First-principles data

| formula | space group | functional | field gradient Vzz (Ag) [×10²¹ V/m²] | field gradient's asymmetry (Ag) | field gradient Vzz (Al) [×10²¹ V/m²] | field gradient's asymmetry (Al) | quadrupole coupling size (Al) [MHz] | highest NQR line (Al) [MHz] |
|---|---|---|---|---|---|---|---|---|
| Ba8Ag2Al | Cm | r²SCAN | -6.52 | 0.59 | 1.82 | 0.02 | 6.44 | 1.93 |